DFT results

When Ca5Ni in No. 62 is calculated with r2SCAN, the E above hull is 30 meV/atom, the cohesive energy is 2.52 eV per atom, the N(EF) is 0.80 per eV per atom, the unrenormalized Sommerfeld coefficient γ0 is 11.28 mJ/(mol K²) and the ρ is 2.07 g/cm3.

We ran PBEsol+DMFT on a thin (10-10)-oriented layer of Ta2Fe3Co (about 12 Å thick (on the ordered crystal's own axes)) and found that its γ is 46.650 mJ/(mol K²).

When zinc-blende indium monophosphide (InP) is calculated with r2SCAN, the αV/3 (300 K) is 4.678 ppm/°C, the macroscopic Grüneisen parameter at 300 K is 0.660, the constant-pressure heat capacity at 300 K is 45.24 J/(mol K) and the entropy S at T = 298.15 K is 63.34 J/(mol K). As measured, InP (F-43m) has a linear thermal expansion coefficient of 4.5 10⁻⁶/K (cubic), a Grüneisen parameter of 0.6 (high-temperature value, thermal expansion), a heat capacity of 45.44 J/(mol K) (cubic) and a standard entropy of 14.28 cal/(mol K) (298 K).

We ran PET-OMat, harmonic, at constant volume, on a structure that the potential relaxed and DFT didn't on Ag4RuO5 in No. 2 and found that its harmonic phonon heat capacity at 298 K calculated with a machine-learned potential is 214 J/(mol K).

When LaPt2Ga3 in No. 63 is calculated with r2SCAN, the E above hull is 115 meV/atom, the cohesive energy is 4.83 eV per atom, the N(EF) is 0.35 per eV per atom, the unrenormalized Sommerfeld coefficient γ0 is 4.92 mJ/(mol K²), the ρ is 10.89 g/cm3 and the DFT+SOC formation energy is -0.847 eV per atom.

When PtIn2 is calculated with r2SCAN, the relative formation volume ΔVf/V_elements is -3.24 %, the ΔHf is -175.98 kJ/mol and the energy above the convex hull of competing phases is -14.52 kJ/mol.

We ran r2SCAN+rVV10 on amorphous HfZrYTiOx (Hf:Zr:Y:Ti = 65:19:11:5) (remark: a learned potential made the glass) and found that its vibrational entropy at 300 K is 2.39 k_B per atom and its vibrational zero-point energy is 67.4 meV/atom.

When Sr5YTe6 in No. 12 is calculated with r2SCAN+rVV10, the E above hull is 29 meV/atom, the cohesive energy is 4.36 eV per atom, the N(EF) is 0.25 per eV per atom, the unrenormalized Sommerfeld coefficient γ0 is 7.0 mJ/(mol K²), the ρ is 5.09 g/cm3 and the DFT+SOC formation energy is -1.926 eV per atom.